Calculated properties

formula & space group & system & functional & remark & result \\
\hline
Y8NSe3S3 & R-3m & - & r²SCAN & - & mean Bader charge (Y) 1.59 e; mean Bader charge (N) -2.14 e; mean Bader charge (Se) -1.65 e; mean Bader charge (S) -1.88 e \\
Ca6N3H2Br & P-3m1 & - & r²SCAN & - & shear modulus 40.5 GPa; Young's modulus 98.2 GPa; Poisson ratio 0.21; density 2.90 g/cm³; hydrostatic bulk modulus 54.8 GPa; universal anisotropy index 0.41 \\
AuSbS2 & P21/c & - & r²SCAN & - & formation energy -0.20 eV per atom \\
Ti3NbZn2 & Cmmm & - & r²SCAN & - & site moments (Nb) 0.06 μB \\
NiCo(001) surface & C2/m & 15.1 Å thick film & vdW-DF-cx & doubtful: it includes the strain energy of another functional's geometry & surface energy 2.98 J/m² \\
Cu2ScSi(001) surface & Cmcm & 12.6 Å thick film & BEEF-vdW & doubtful: it includes the strain energy of another functional's geometry & surface energy 1.63 J/m² \\
Au2Pd9Mo & P4/mmm & - & r²SCAN & - & mean Bader charge (Mo) 1.11 e; mean Bader charge (Pd) -0.08 e; mean Bader charge (Au) -0.19 e \\
Au3NiSc4 & P4/mmm & - & r²SCAN & - & interband ε2 (3 eV) 7.6; interband ε2 (5 eV) 8.5 \\